Calculated properties

[optPBE-vdW] LaTi2CoIr (Cmcm): volume of the conventional unit cell (20 atoms) = 382.4 Å³
[PBE+D3(BJ)] SnCl4 (P2/c) (remark: doubtful): volume of the conventional unit cell = 269.6 Å³, number of formula units Z = 2, volume per atom = 26.96 Å³
[DFT (LDA)] Ge₃Pb₃C₂ (Pmm2): volume of the conventional unit cell = 163.6 Å³, number of formula units Z = 1
[DFT (PBEsol)] Sc₃InAlN₅ (Imm2): volume of the conventional unit cell = 219.2 Å³, number of formula units Z = 2